Computed values

With PBEsol+DMFT, we obtain for gallium vanadate (GaVO4) (P2/c) a largest screened d-shell local moment in the paramagnetic phase of 0.038 μB and a maximum instantaneous local moment of a d shell of 1.443 μB.
With r²SCAN, we obtain for AcBi2O4At (P4/mmm) a volume per atom of 20.8 Å^3/atom.